Computed values

compound & symmetry & theory & result \\
\hline
SrRhPtGe$_{2}$ & P4/nmm & DFT (r2SCAN) & interband ε$_{2}$ at 3 eV 8.3; interband ε$_{2}$ at 5 eV 5.2 \\
Mg$_{4}$In$_{5}$Al & P4/m & DFT (r2SCAN) & interband ε$_{2}$ at 0.5 eV 129; interband ε$_{2}$ at 0.75 eV 70; interband ε$_{2}$ at 1 eV 54; interband ε$_{2}$ at 1.25 eV 47; interband ε$_{2}$ at 1.5 eV 36; interband ε$_{2}$ at 2 eV 21 \\
NiPd$_{2}$Pt$_{2}$ & R$\bar{3}$m & DFT (r2SCAN) & interband ε$_{2}$ at 3 eV 11; interband ε$_{2}$ at 5 eV 5.0 \\
La$_{4}$Ni$_{3}$Cu & Pmm2 & DFT (r2SCAN) & interband ε$_{2}$ at 0.5 eV 53; interband ε$_{2}$ at 0.75 eV 36; interband ε$_{2}$ at 1 eV 33; interband ε$_{2}$ at 1.25 eV 28; interband ε$_{2}$ at 1.5 eV 25; interband ε$_{2}$ at 2 eV 20 \\
Pd$_{2}$Au$_{6}$Al & C2/m & DFT (r2SCAN) & interband ε$_{2}$ at 0.5 eV 80; interband ε$_{2}$ at 0.75 eV 34; interband ε$_{2}$ at 1 eV 19; interband ε$_{2}$ at 1.25 eV 11; interband ε$_{2}$ at 1.5 eV 8.6; interband ε$_{2}$ at 2 eV 8.6 \\
La4Zn3Sn & R-3m & DFT (r2SCAN) & interband ε$_{2}$ at 0.5 eV 35; interband ε$_{2}$ at 0.75 eV 37; interband ε$_{2}$ at 1 eV 40; interband ε$_{2}$ at 1.25 eV 36; interband ε$_{2}$ at 1.5 eV 27; interband ε$_{2}$ at 2 eV 21 \\
CaAu$_{6}$Sn & P$\bar{1}$ & DFT (r2SCAN) & interband ε$_{2}$ at 0.5 eV 81; interband ε$_{2}$ at 0.75 eV 66; interband ε$_{2}$ at 1 eV 50; interband ε$_{2}$ at 1.25 eV 40; interband ε$_{2}$ at 1.5 eV 27; interband ε$_{2}$ at 2 eV 14 \\
W$_{2}$Ir$_{5}$Pt & Amm2 & DFT (r2SCAN) & interband ε$_{2}$ at 3 eV 34; interband ε$_{2}$ at 5 eV 13 \\
AgAuP$_{4}$ & Cmmm & DFT (r2SCAN) & interband ε$_{2}$ at 3 eV 8.8; interband ε$_{2}$ at 5 eV 11 \\
HfCoCu & Cmcm & DFT (r2SCAN) & interband ε$_{2}$ at 0.5 eV 82; interband ε$_{2}$ at 0.75 eV 42; interband ε$_{2}$ at 1 eV 31; interband ε$_{2}$ at 1.25 eV 28; interband ε$_{2}$ at 1.5 eV 29; interband ε$_{2}$ at 2 eV 23 \\
Sc$_{3}$Ir$_{4}$Sn & R$\bar{3}$m & DFT (r2SCAN) & interband ε$_{2}$ at 3 eV 9.7; interband ε$_{2}$ at 5 eV 15 \\
BaIn$_{5}$ & P6/mmm & DFT (r2SCAN) & interband ε$_{2}$ at 0.5 eV 93; interband ε$_{2}$ at 0.75 eV 64; interband ε$_{2}$ at 1 eV 58; interband ε$_{2}$ at 1.25 eV 39; interband ε$_{2}$ at 1.5 eV 34; interband ε$_{2}$ at 2 eV 16 \\